* La3CaSe4 [Cmmm, orthorhombic]: r2SCAN+rVV10 volume of the conventional unit cell 440.8 Å³, number of atoms in the cell 16
* Al4Ni3Ru [Im-3m, cubic]: DFT (PBEsol) cell volume V 194.1 Å³, number of atoms in the cell 16
* rocksalt titanium(IV) carbide: HSE06 hybrid DFT unit cell volume (8 atoms) 79.68 Å³
* Cd3Mg2S5 [Imm2, orthorhombic]: r2SCAN meta-GGA cell volume V 484.8 Å³, number of formula units Z 2, volume per atom 24.24 Å³
* antiperovskite SnBa3O: WC cell volume (5 atoms) 157.3 Å³
* Ga3Ni4Mn [R-3m, rhombohedral]: r2SCAN meta-GGA volume of the conventional unit cell (hexagonal axes, 24 atoms) 287.5 Å³
* hydrophilite (calcium dichloride): r2SCAN meta-GGA unit cell volume 168.5 Å³, number of atoms in the cell 6, volume per atom 28.09 Å³
* La2CsPS2 [P-3m1, trigonal]: r2SCAN+rVV10 cell volume V 184.5 Å³, number of formula units Z 1, volume per atom 30.75 Å³
* Pd5Na [P6/mmm, hexagonal]: DFT (PBEsol) unit cell volume 103.4 Å³, number of formula units Z 1, volume per atom 17.23 Å³
* Ag2SiS3 [Cmc2_1, orthorhombic]: HSE06 hybrid DFT cell volume V (Z = 4) 520.1 Å³
* SnHg3S4 [Cmmm, orthorhombic]: DFT (PBE) unit cell volume (Z = 2) 360.5 Å³, volume per atom 22.53 Å³
* ZnAlAsSe [R3m]: r2SCAN meta-GGA unit cell volume (hexagonal axes) 273.5 Å³, number of atoms in the cell 12
* MoNbTiSi6 [P2, monoclinic]: WC cell volume (Z = 1) 125.4 Å³
* hexagonal vanadium diboride: DFT-LDA conventional cell volume 22.66 Å³, number of formula units Z 1
* AlMgBO4 [P1, triclinic]: r2SCAN meta-GGA unit-cell volume (Z = 8) 482.7 Å³
* AlNb4C3 MAX phase: BEEF-vdW volume of the unit cell 208.6 Å³, number of atoms in the cell 16
* Ta2WMn [Fm-3m]: r2SCAN meta-GGA cell volume V (Z = 4) 249.2 Å³, volume per atom 15.57 Å³
* HgBeSi2As4 [I-4, tetragonal]: r2SCAN+rVV10 unit-cell volume 338.4 Å³, number of formula units Z 2
* Ba4HgFe3S8O32 [P-3, trigonal]: r2SCAN+U volume of the conventional unit cell (Z = 1) 669.6 Å³
* Ga3AlMn4Ir4Fe4 [P-43m, cubic]: HSE06 hybrid DFT (remark: doubtful) unit cell volume 225.6 Å³, number of formula units Z 1, volume per atom 14.10 Å³
* Re2W7B4C7 [P3m1, trigonal]: r2SCAN meta-GGA unit-cell volume (Z = 2) 400.8 Å³
* Al4P3Sb [R3m, rhombohedral]: SOGGA cell volume V (hexagonal axes) 533.9 Å³, number of formula units Z 3
* Al4Ni4CoTi [Cm, monoclinic]: EAM (force field) volume of the conventional unit cell 270.7 Å³, number of formula units Z 2
* marcasite-type ruthenium diantimonide: AM05 unit-cell volume 125.3 Å³, number of atoms in the cell 6